First-principles data

## AgZnF3 (Pm-3m), holes
r2SCAN + SOC results
highest power factor over relaxation time (300 K): 39 ×10¹⁰ W/(m K² s)
highest power factor over relaxation time (600 K): 64 ×10¹⁰ W/(m K² s)
highest power factor over relaxation time (900 K): 73 ×10¹⁰ W/(m K² s)

## monoclinic Rb₃CuO₂ (P2₁/c, no. 14), hole transport
HSE06 + SOC results
remark: The holes are so heavy that they may hop rather than move in bands, which the calculation assumes
highest power factor over relaxation time (300 K): 2.0 ×10¹⁰ W/(m K² s)
highest power factor over relaxation time (600 K): 2.0 ×10¹⁰ W/(m K² s)
highest power factor over relaxation time (900 K): 1.8 ×10¹⁰ W/(m K² s)

## monoclinic In₃AsTe₃ (Cm, no. 8), hole transport
HSE06 + SOC results
highest power factor over relaxation time (300 K): 6.6 ×10¹⁰ W/(m K² s)
highest power factor over relaxation time (600 K): 16 ×10¹⁰ W/(m K² s)
highest power factor over relaxation time (900 K): 23 ×10¹⁰ W/(m K² s)

## monoclinic Sm₂SCl₄ (C2/c, no. 15), electron transport
HSE results
highest power factor over relaxation time (300 K): 19 ×10¹⁰ W/(m K² s)
highest power factor over relaxation time (600 K): 31 ×10¹⁰ W/(m K² s)
highest power factor over relaxation time (900 K): 32 ×10¹⁰ W/(m K² s)

## MgZnSe2 (P-4m2), electrons
r2SCAN + SOC results
highest power factor over relaxation time (300 K): 1.7 ×10¹⁰ W/(m K² s)
highest power factor over relaxation time (600 K): 4.6 ×10¹⁰ W/(m K² s)
highest power factor over relaxation time (900 K): 8.2 ×10¹⁰ W/(m K² s)

## O3-NaRhO₂, hole transport
r2SCAN + SOC results
remark: The undoped crystal's own electrons and holes change the coefficient by 10 μV/K or more up to 10¹⁸ per cm³ at 900 K, and the second set's often at heavier doping and lower temperature too. Those values hang on the gap, and on giving electrons and holes the same relaxation time. r2SCAN usually makes a gap too narrow. HSE06 gives these bands a gap of 3.22 eV; The holes are so heavy that they may hop rather than move in bands, which the calculation assumes
highest power factor over relaxation time (300 K): 21 ×10¹⁰ W/(m K² s)
highest power factor over relaxation time (600 K): 32 ×10¹⁰ W/(m K² s)
highest power factor over relaxation time (900 K): 36 ×10¹⁰ W/(m K² s)

## trigonal ordered Cd₀.₅Zn₀.₅Se (P3m1, no. 156), hole transport
HSE06 + SOC results
highest power factor over relaxation time (300 K): 5.2 ×10¹⁰ W/(m K² s)
highest power factor over relaxation time (600 K): 17 ×10¹⁰ W/(m K² s)
highest power factor over relaxation time (900 K): 31 ×10¹⁰ W/(m K² s)

## pyrite-type PdAs₂, electron transport
HSE06 + SOC results
highest power factor over relaxation time (300 K): 7.2 ×10¹⁰ W/(m K² s)
highest power factor over relaxation time (600 K): 17 ×10¹⁰ W/(m K² s)
highest power factor over relaxation time (900 K): 21 ×10¹⁰ W/(m K² s)

## tetragonal ordered AlSb₀.₅As₀.₅ (P-4m2, no. 115), electron transport
r2SCAN + SOC results
highest power factor over relaxation time (300 K): 4.7 ×10¹⁰ W/(m K² s)
highest power factor over relaxation time (600 K): 19 ×10¹⁰ W/(m K² s)
highest power factor over relaxation time (900 K): 44 ×10¹⁰ W/(m K² s)

## Ca6Sn2NF (Fm-3m), electrons
HSE06 + SOC results
highest power factor over relaxation time (300 K): 4.8 ×10¹⁰ W/(m K² s)
highest power factor over relaxation time (600 K): 13 ×10¹⁰ W/(m K² s)
highest power factor over relaxation time (900 K): 22 ×10¹⁰ W/(m K² s)

## cubic ordered Ga₀.₇₅Al₀.₂₅Sb (P-43m, no. 215), electron transport
HSE06 + SOC results
highest power factor over relaxation time (300 K): 12 ×10¹⁰ W/(m K² s)
highest power factor over relaxation time (600 K): 43 ×10¹⁰ W/(m K² s)
highest power factor over relaxation time (900 K): 86 ×10¹⁰ W/(m K² s)

## monoclinic C₄H₁₄O₆P₂Sn (P2₁/c, no. 14), electron transport
HSE06 + SOC results
highest power factor over relaxation time (300 K): 9.6 ×10¹⁰ W/(m K² s)
highest power factor over relaxation time (600 K): 19 ×10¹⁰ W/(m K² s)
highest power factor over relaxation time (900 K): 21 ×10¹⁰ W/(m K² s)

## monoclinic ordered Mg₀.₅Zn₀.₅Te (Cm, no. 8), electron transport
r2SCAN + SOC results
highest power factor over relaxation time (300 K): 5.9 ×10¹⁰ W/(m K² s)
highest power factor over relaxation time (600 K): 23 ×10¹⁰ W/(m K² s)
highest power factor over relaxation time (900 K): 46 ×10¹⁰ W/(m K² s)

## orthorhombic InVO₄, electron transport
HSE06 + SOC results
highest power factor over relaxation time (300 K): 11 ×10¹⁰ W/(m K² s)
highest power factor over relaxation time (600 K): 23 ×10¹⁰ W/(m K² s)
highest power factor over relaxation time (900 K): 31 ×10¹⁰ W/(m K² s)

## monoclinic Sr₂ZnSbN (P2₁/m, no. 11), hole transport
HSE06 + SOC results
highest power factor over relaxation time (300 K): 5.6 ×10¹⁰ W/(m K² s)
highest power factor over relaxation time (600 K): 19 ×10¹⁰ W/(m K² s)
highest power factor over relaxation time (900 K): 33 ×10¹⁰ W/(m K² s)

## Ba3PtAl10O20 (C2/m), holes
r2SCAN + SOC results
highest power factor over relaxation time (300 K): 6.0 ×10¹⁰ W/(m K² s)
highest power factor over relaxation time (600 K): 6.4 ×10¹⁰ W/(m K² s)
highest power factor over relaxation time (900 K): 5.7 ×10¹⁰ W/(m K² s)

## alpha-As₂Te₃, electron transport
HSE06 + SOC results
highest power factor over relaxation time (300 K): 9.2 ×10¹⁰ W/(m K² s)
highest power factor over relaxation time (600 K): 27 ×10¹⁰ W/(m K² s)
highest power factor over relaxation time (900 K): 53 ×10¹⁰ W/(m K² s)

## triclinic Ag₂W₂O₇ (P-1, no. 2), electron transport
r2SCAN + SOC results
highest power factor over relaxation time (300 K): 17 ×10¹⁰ W/(m K² s)
highest power factor over relaxation time (600 K): 31 ×10¹⁰ W/(m K² s)
highest power factor over relaxation time (900 K): 38 ×10¹⁰ W/(m K² s)

## monoclinic ordered AuTe₀.₅S₀.₅ (Cm, no. 8), electron transport
HSE06 + SOC results
highest power factor over relaxation time (300 K): 5.9 ×10¹⁰ W/(m K² s)
highest power factor over relaxation time (600 K): 18 ×10¹⁰ W/(m K² s)
highest power factor over relaxation time (900 K): 32 ×10¹⁰ W/(m K² s)

## orthorhombic Ag₂CdGeS₄ (Pna2₁, no. 33), hole transport
HSE06 + SOC results
highest power factor over relaxation time (300 K): 9.0 ×10¹⁰ W/(m K² s)
highest power factor over relaxation time (600 K): 21 ×10¹⁰ W/(m K² s)
highest power factor over relaxation time (900 K): 27 ×10¹⁰ W/(m K² s)

## orthorhombic MgSe₂O₅ (Pbcn, no. 60), hole transport
HSE06 + SOC results
highest power factor over relaxation time (300 K): 6.7 ×10¹⁰ W/(m K² s)
highest power factor over relaxation time (600 K): 17 ×10¹⁰ W/(m K² s)
highest power factor over relaxation time (900 K): 25 ×10¹⁰ W/(m K² s)

## orthorhombic TiCoP (Pnma, no. 62), electron transport
r2SCAN + SOC results
remark: The undoped crystal's own electrons and holes change the coefficient by 10 μV/K or more up to 10²⁰ per cm³ at 300 K, up to 10²¹ at 600 K and up to 10²¹ at 900 K, and the second set's often at heavier doping and lower temperature too. Those values, of which some even have their sign reversed, hang on the overlap, and on giving electrons and holes the same relaxation time. r2SCAN can close a real gap. HSE06 gives these bands no gap
highest power factor over relaxation time (300 K): 4.3 ×10¹⁰ W/(m K² s)
highest power factor over relaxation time (600 K): 6.4 ×10¹⁰ W/(m K² s)
highest power factor over relaxation time (900 K): 4.7 ×10¹⁰ W/(m K² s)

## triclinic Ba₃Si₂B₆O₁₆ (P-1, no. 2), hole transport
HSE06 + SOC results
remark: The holes are so heavy that they may hop rather than move in bands, which the calculation assumes
highest power factor over relaxation time (300 K): 6.2 ×10¹⁰ W/(m K² s)
highest power factor over relaxation time (600 K): 7.0 ×10¹⁰ W/(m K² s)
highest power factor over relaxation time (900 K): 6.4 ×10¹⁰ W/(m K² s)

## monoclinic Ca₄O₃F₂ (C2/m, no. 12), electron transport
HSE06 + SOC results
highest power factor over relaxation time (300 K): 4.0 ×10¹⁰ W/(m K² s)
highest power factor over relaxation time (600 K): 12 ×10¹⁰ W/(m K² s)
highest power factor over relaxation time (900 K): 22 ×10¹⁰ W/(m K² s)